DFT results

Crystal  Space group  Functional  Result
hexagonal ReTaGe  P-62m, #189  PET-OMat-S (machine-learned potential)  conventional cell volume (Z = 3) 141.7 Å³; volume per atom 15.74 Å³
tetragonal ZrOSe  P4/nmm, #129  r2SCAN  conventional cell volume 90.11 Å³; number of formula units Z 2
tetragonal Pd2Pt2Ba2Sb3  I-4m2, #119  OFR2  conventional cell volume 449.2 Å³; number of atoms in the cell 18; volume per atom 24.95 Å³
tetragonal TlRb5S4  P-42m, #111  r2SCAN  conventional cell volume (Z = 1) 377.1 Å³; volume per atom 37.71 Å³
cubic MgYb  Pm-3m, #221  r2SCAN  conventional cell volume 57.38 Å³; number of atoms in the cell 2
trigonal NaIrS2O8  P-3, #147  r2SCAN  conventional cell volume (Z = 1) 145.8 Å³
rhombohedral Al2Co6ZrY3  R3m, #160  PET-OMat-S (machine-learned potential)  conventional cell volume (hexagonal axes) 560.7 Å³; number of formula units Z 3
PdAu2CdZn4  R-3m  PET-OMat-S (machine-learned potential)  conventional cell volume (hexagonal axes) 389.7 Å³; number of formula units Z 3; volume per atom 16.24 Å³